Calculated properties

| formula | symmetry | system | functional | remark | result |
|---|---|---|---|---|---|
| monoclinic Ca2Au2Zn3 | C2/m, No. 12 | - | r2SCAN meta-GGA | - | average Bader volume of Ca 14.0 Å3; average Bader volume of Au 28.7 Å3; average Bader volume of Zn 18.6 Å3 |
| α-gallium phosphate | P3_121, No. 152 | H interstitial defect, optimal growth conditions for forming the defect | r²SCAN with HSE06 band edges | - | formation energy for EF in the middle of the band gap 1.16 eV |
| orthorhombic Al2CrS4 | Imma, No. 74 | - | r2SCAN meta-GGA | - | DOS at the Fermi level 0.069 per eV per atom |
| tetragonal La2MgAg3In4 | P-4m2, No. 115 | - | r2SCAN meta-GGA | - | cell volume per atom 24.9 Å³ per atom |
| monoclinic Ag2FeF6 (010) | C2/m, No. 12 | top layer Ag, then 2 F | r2SCAN meta-GGA | - | vacuum work function 6.23 eV |
| tetragonal Hf2NbGa | P4/mmm, No. 123 | - | r2SCAN meta-GGA | - | K0 125 GPa |
| monoclinic CuC4N2H4Cl2 | C2/m, No. 12 | at T = 300 K | r²SCAN+rVV10 | - | median heat-carrier speed 2.3 km/s; median τph (heat carriers) 3.7 ps |
| trigonal RbPbTbCl6 | P-31c, No. 163 | - | r²SCAN+rVV10 shifted to the HSE06 gap | - | n(E ⊥ c) at 589 nm 1.80; nc(589 nm) 1.75 |
| CuGeTeO6 | C2/c | - | r²SCAN+U | - | ΔE_hull 31 meV per atom; D_calc 6.15 g cm⁻³; heat of formation with spin-orbit effects included -1.283 eV per atom |
| film of Nb3In on AlGaSb2 (110) | - | - | r2SCAN meta-GGA | - | interfacial energy γ 0.58 J/m2 |
| film of Hf2Au on BP (001) | - | - | r²SCAN with HSE06 band edges | this method failed its lab check | electron Schottky barrier 0.83 eV; hole Schottky barrier 1.12 eV |
| tetragonal PbSnTe2 | P4/mmm, No. 123 | n-type carriers | r²SCAN + spin-orbit coupling | The undoped crystal's own electrons and holes change the coefficient by 10 μV/K or more up to 10¹⁹ per cm³ at 300 K, up to 10¹⁹ at 600 K and up to 10²⁰ at 900 K, and the second set's often at heavier doping and lower temperature too. Those values, of which some even have their sign reversed, hang on the gap, and on giving electrons and holes the same relaxation time. r2SCAN usually makes a gap too narrow. HSE06 gives these bands a gap of 0.04 eV | Seebeck coefficient (1e+19 cm⁻³ doping, 900 K) 6 μV/K; Seebeck coefficient (1e+20 cm⁻³ doping, 900 K) -115 μV/K; Seebeck coefficient (1e+21 cm⁻³ doping, 900 K) -109 μV/K |
| tetragonal CaPd4SnP2 | P4/mmm, No. 123 | - | r2SCAN meta-GGA | - | ε″ (interband, 0.5 eV) 29; ε″ (interband, 0.75 eV) 25; ε″ (interband, 1 eV) 19; ε″ (interband, 1.25 eV) 26; ε″ (interband, 1.5 eV) 23; ε″ (interband, 2 eV) 11 |
| orthorhombic SrAg5Ga2 | Immm, No. 71 | - | r2SCAN meta-GGA | - | DOS at the Fermi level 0.39 per eV per atom |
| BeAl2C2 | I-42d | - | DFT (PBEsol) | - | D_calc 2.90 g cm⁻³; energy relative to competing phases -2 meV per atom |
| tetragonal VCr2Ga | P4_2/mmc, No. 131 | - | r2SCAN meta-GGA | - | cell volume per atom 13.5 Å³ per atom |
| CuAlSi2N4 | I-4 | - | r2SCAN meta-GGA | - | net magnetization 0.00 μB per atom |
| tetragonal SrCu4P3 | P4/mmm, No. 123 | - | r²SCAN+rVV10 | - | net magnetization 0.00 μB per atom |
| tetragonal BiAl2Se4 | P4/nnc, No. 126 | - | r²SCAN+rVV10 | - | energy separation ΔE to the next valence band 0.00 eV |
| tetragonal RbCl2 | I4/mmm, No. 139 | - | r²SCAN+D4 | - | cell volume per atom 34.4 Å³ per atom |
| monoclinic Cu2HgSiSeS3 | Cm, No. 8 | - | r2SCAN meta-GGA | - | K/G 2.64; vl 4.56 km/s; sound velocity vT (shear mode) 2.29 km/s; vm 2.57 km/s; T_Debye 282 K; κL,min 0.69 W m⁻¹ K⁻¹ |
| Ca3Mg2Ag | Cmmm | - | r2SCAN meta-GGA | - | ε″ (interband, 0.5 eV) 34; ε″ (interband, 0.75 eV) 9.7; ε″ (interband, 1 eV) 5.1; ε″ (interband, 1.25 eV) 6.6; ε″ (interband, 1.5 eV) 8.0; ε″ (interband, 2 eV) 6.4 |
| tetragonal SrSnSb2 | I4/mcm, No. 140 | 121Sb nuclear gamma resonance (NGR) spectrum | r²SCAN+rVV10 | - | Sb isomer shift δ (vs. InSb) -0.58 mm/s; eQV_zz(Sb) 15.93 mm/s; electric field gradient Vzz at Sb -36.3 ×10²¹ V/m²; asymmetry parameter η of the Sb EFG tensor 0.32 |
| Sr2GeO4 | P21/c | - | r2SCAN meta-GGA | - | r2SCAN high-frequency relative permittivity 3.22 |